With r2SCAN+rVV10 with HSE06 band edges, we obtain for a Ni-for-Sn substitution (Ni(Sn)) in tetragonal BeCdSn2As4 in I-4 (Wyckoff 2d, x = 0, y = 0.5, z = 0.75, most favourable chemical potentials for this defect) a formation energy with Fermi level in mid gap of 1.68 eV.

With r2SCAN+rVV10 with HSE06 band edges, we obtain for a Cl-for-S substitution (Cl(S)) in trigonal AgScP2S6 in P-31c (in the growth regime where the defect forms most readily) a formation energy with Fermi level in mid gap of 1.51 eV.

Calculations on Br vacancy in CsCdBr3 in P63/mmc (in the growth that favours it most) with r2SCAN+rVV10 with HSE06 band edges (remark: further charges may be stable) yield a formation energy with Fermi level in mid gap of 0.39 eV.

With r2SCAN with HSE06 band edges, we obtain for Se vacancy in Tb3CuSiSe7 in P63 (site 6c at 0.1 0.58 0.74, in the growth that favours it most) (remark: further charges may be stable) a formation energy with Fermi level in mid gap of 1.71 eV.

With r2SCAN+rVV10 with HSE06 band edges, we obtain for interstitial Se in Zn2SnSe4 in I-4 (in the growth that favours it most) a formation energy with Fermi level in mid gap of 1.97 eV.

With r2SCAN with HSE06 band edges, we obtain for a Cl-for-O substitution (Cl(O)) in monoclinic BaPd(SO4)2 in C2/m (most favourable growth environment for this defect, position 4i, (x, y, z) = (0.36, 0, 0.03)) a formation energy with Fermi level in mid gap of 2.20 eV.

With r2SCAN+rVV10 with HSE06 band edges, we obtain for interstitial Cd in KCdSb in P4/nmm (in the growth that favours it most) (remark: further charges may be stable) a formation energy with Fermi level in mid gap of 1.93 eV.

Calculations on an Er-for-Ga substitution (Er(Ga)) in cubic GaAs (in the growth regime where the defect forms most readily) with r2SCAN with HSE06 band edges yield a formation energy with Fermi level in mid gap of 2.25 eV.

With r2SCAN with HSE06 band edges, we obtain for a N-for-O substitution (N(O)) in monoclinic AgMnO4 in P21/c (Wyckoff position 4e at (0.42, 0.62, 0.84), chemical potentials fixed by the host's decomposition products) (remark: further charges may be stable) a formation energy with Fermi level in mid gap of 4.38 eV.

With r2SCAN with HSE06 band edges, we obtain for a missing O atom (v(O)) in monoclinic Sc2O3 (most favourable growth environment for this defect, position 4i, (x, y, z) = (0.03, 0, 0.66)) (remark: further charges may be stable) a formation energy with Fermi level in mid gap of -1.87 eV.

Calculations on a Ni-for-Mg substitution (Ni(Mg)) in tetragonal ordered Mg0.25Zn0.75Se in I-42m (in the growth regime where the defect forms most readily) with r2SCAN with HSE06 band edges yield a formation energy with Fermi level in mid gap of 0.45 eV.

Calculations on a Fe-for-Y substitution (Fe(Y)) in orthorhombic BaYAgSe3 in Cmcm (in the growth regime where the defect forms most readily) with r2SCAN+rVV10 with HSE06 band edges yield a formation energy with Fermi level in mid gap of 1.05 eV.

With r2SCAN with HSE06 band edges, we obtain for an O self-interstitial (O(i)) in α-quartz-type GaAsO4 (in the growth regime where the defect forms most readily) a formation energy with Fermi level in mid gap of 3.18 eV.

With r2SCAN with HSE06 band edges, we obtain for a missing S atom (v(S)) in tetragonal Ag2HgSiS4 in I-42m (in the growth regime where the defect forms most readily) a formation energy with Fermi level in mid gap of 1.50 eV.

With r2SCAN with HSE06 band edges, we obtain for N on O's site in BaSr2GaO4F in I4/mcm (in the growth that favours it most) a formation energy with Fermi level in mid gap of 1.71 eV.

With r2SCAN with HSE06 band edges, we obtain for Mg vacancy in Mg6SnO8 in Fm-3m (in the growth that favours it most) (remark: The perfect crystal gains by a distortion that a defect or a carrier set off in another calculation, so it is probably unstable at 0 K, and these numbers are for the undistorted form) a formation energy with Fermi level in mid gap of 1.25 eV.

With r2SCAN with HSE06 band edges, we obtain for a missing I atom (v(I)) in tetragonal NdBi2O4I in P4/mmm (in the growth regime where the defect forms most readily) a formation energy with Fermi level in mid gap of -0.53 eV.

Calculations on a missing Se atom (v(Se)) in orthorhombic Sc2TeSe2 in Immm (in the growth regime where the defect forms most readily) with r2SCAN+rVV10 with HSE06 band edges (remark: further charges may be stable) yield a formation energy with Fermi level in mid gap of 1.65 eV.

Calculations on Pm on Ag's site in AgGaTe2 in I-42d (in the growth that favours it most) with r2SCAN+rVV10 with HSE06 band edges (remark: further charges may be stable) yield a formation energy with Fermi level in mid gap of 2.43 eV.

Calculations on a vanadium-for-Cd substitution in rhombohedral HgCdSeS in R3m (in the growth regime where the defect forms most readily) with r2SCAN+rVV10 with HSE06 band edges (remark: further charges may be stable) yield a formation energy with Fermi level in mid gap of 0.84 eV.

Calculations on N on S's site in Cd3O2S in Cc (in the growth that favours it most) with r2SCAN with HSE06 band edges (remark: further charges may be stable) yield a formation energy with Fermi level in mid gap of 3.08 eV.

Calculations on Cr on Al's site in chalcopyrite AgAlS2 in I-42d (in the growth that favours it most) with r2SCAN with HSE06 band edges yield a formation energy with Fermi level in mid gap of 1.26 eV.

With r2SCAN+rVV10 with HSE06 band edges, we obtain for a Sb-on-S antisite (Sb(S)) in triclinic Sb2S3 in P-1 (most favourable growth environment for this defect, position 2i, (x, y, z) = (0.28, 0.43, 0.61)) a formation energy with Fermi level in mid gap of 1.08 eV.

Calculations on a missing S atom (v(S)) in monoclinic Cu2CdSnSe3S in Cm (in the growth regime where the defect forms most readily) with r2SCAN with HSE06 band edges (remark: further charges may be stable) yield a formation energy with Fermi level in mid gap of 1.08 eV.

With r2SCAN with HSE06 band edges, we obtain for interstitial La in LaZn3As3 in Pnma (in the growth that favours it most) (remark: further charges may be stable) a formation energy with Fermi level in mid gap of 3.11 eV.

Calculations on a La-on-Cu antisite (La(Cu)) in monoclinic LaCuS2 in P21/c (in the growth regime where the defect forms most readily) with r2SCAN with HSE06 band edges yield a formation energy with Fermi level in mid gap of 3.50 eV.

With r2SCAN with HSE06 band edges, we obtain for a F-for-O substitution (F(O)) in laurionite-type Pb(OH)I (assuming phase equilibrium with the bulk decomposition products) a formation energy with Fermi level in mid gap of 1.66 eV.

Calculations on Al on Mg's site in Mg3CdTe4 in P-4m2 (site 2f at 0.5 0.5 0.25, in the growth that favours it most) with r2SCAN+rVV10 with HSE06 band edges yield a formation energy with Fermi level in mid gap of 0.11 eV.

With r2SCAN with HSE06 band edges, we obtain for a Si-on-Mg antisite (Si(Mg)) in orthorhombic Ba4MgSi2N6 in Fddd (in the growth regime where the defect forms most readily) (remark: further charges may be stable) a formation energy with Fermi level in mid gap of 2.01 eV.

With r2SCAN with HSE06 band edges, we obtain for a missing Mg atom (v(Mg)) in orthorhombic Mg2C3 in Pnnm (in the growth regime where the defect forms most readily) a formation energy with Fermi level in mid gap of 3.10 eV.

Calculations on a F-for-O substitution (F(O)) in witherite (BaCO3) (8d (0.08, 0.04, 0.82), at the defect's most favourable chemical potentials) with r2SCAN with HSE06 band edges yield a formation energy with Fermi level in mid gap of 2.08 eV.

Calculations on a Ba-for-K substitution (Ba(K)) in tetragonal KBi4F13 in I-4 (in the growth regime where the defect forms most readily) with r2SCAN with HSE06 band edges yield a formation energy with Fermi level in mid gap of -0.83 eV.